DFT results

Formula; Space group; Functional; Result
LiMgPtP; F-43m; r2SCAN; "volume of the conventional unit cell 227.2 Å³; number of formula units Z 4"
CuV3N2; P-6m2; r2SCAN; cell volume V (6 atoms) 61.74 Å³
TiWO5; I4mm; PW91; "cell volume V (14 atoms) 247.8 Å³; volume per atom 17.70 Å³"
rock-salt TiC; -; PBE; "conventional cell volume 81.34 Å³; number of formula units Z 4"
Pt2GaAl2Ge; Pnma; r2SCAN; "unit cell volume 413.3 Å³; number of formula units Z 4"
Hf4Sb2Te3S8; P3; r2SCAN+rVV10; "unit cell volume 493.0 Å³; number of atoms in the cell 17"
Zr4Mo4Al3Ga; Amm2; PET-OMAD-S (machine-learned potential); "unit cell volume (24 atoms) 425.6 Å³; volume per atom 17.73 Å³"
TlAcSnCl6; P3; r2SCAN+rVV10; "unit cell volume 244.6 Å³; number of atoms in the cell 9; volume per atom 27.18 Å³"
NbVAs2; Pnma; r2SCAN; "cell volume V 266.1 Å³; number of formula units Z 4; volume per atom 16.63 Å³"
La2Cu; P-3m1; SCAN; "unit cell volume (Z = 1) 90.51 Å³; volume per atom 30.17 Å³"
RbVOBr3Cl; P1; rVV10; unit cell volume (Z = 1) 186.0 Å³
TlInBr3; P21/c; r2SCAN+rVV10; volume of the conventional unit cell (20 atoms) 697.2 Å³
Rb2KInF6; I4/m; HSE06; "unit cell volume 384.2 Å³; number of atoms in the cell 20"
Ca3SiO; Imma; LDA; "unit-cell volume (20 atoms) 388.9 Å³; volume per atom 19.45 Å³"
Au5Cu2; C2/c; PBEsol; "volume of the unit cell 435.3 Å³; number of atoms in the cell 28"
C10Br8N2; P21/c; rVV10; unit cell volume (Z = 2) 807.5 Å³
In2PN; P-4m2; PBE; "unit cell volume 83.35 Å³; number of atoms in the cell 4; volume per atom 20.84 Å³"
NaPdIn4; Pmma; r2SCAN; "volume of the conventional unit cell 280.1 Å³; number of formula units Z 2"
LuBiSc2O6; P4/mmm; LDA; "cell volume V 123.1 Å³; number of atoms in the cell 10"
Hf2TiO5; P21/c; r2SCAN+U; "volume of the conventional unit cell 771.2 Å³; number of formula units Z 8; volume per atom 12.05 Å³"
stannite-type Cu2FeSnSe4; -; r2SCAN; "cell volume 367.8 Å³; number of formula units Z 2"
Mg2CdNi3Zn2; Immm; HSE06; "unit-cell volume (16 atoms) 226.4 Å³; volume per atom 14.15 Å³"
LuGaH4F2; I4/mmm; PBEsol; "unit-cell volume 234.3 Å³; number of atoms in the cell 16"
LuOs2Ge2; I4/mmm; r2SCAN; unit cell volume (Z = 2) 174.3 Å³